First-principles data

crystal, space group, functional, result
PtPdSe4, No. 2, rVV10, cell volume (Z = 1) 128.2 Å³; volume per atom 21.37 Å³
SnTe2, Pbca, r2SCAN+rVV10, volume of the unit cell 429.5 Å³; number of atoms in the cell 12; volume per atom 35.79 Å³
CuCo2SiO5, No. 12, r2SCAN+U, cell volume 416.9 Å³; number of formula units Z 4
ScInSn, I41/amd, DFT (PBE), cell volume (24 atoms) 562.8 Å³; volume per atom 23.45 Å³
PdSn4, No. 68, MACE-MPA-0 (machine-learned potential), unit-cell volume 492.5 Å³; number of formula units Z 4
MgPb2SSe2, No. 36, DFT (r2SCAN), conventional cell volume (Z = 4) 663.5 Å³
Zn16O15Se, No. 8, B3LYP, unit cell volume (64 atoms) 819.2 Å³
RbVF4, No. 65, r2SCAN+U, unit cell volume 195.4 Å³; number of formula units Z 2